DFT results

formula & symmetry & functional & self-trapped electron level depth [eV] & self-trapping energy EST for electrons [eV] \\
\hline
thallous tungstate & C2 & r2SCAN & 1.42 & 0.55 \\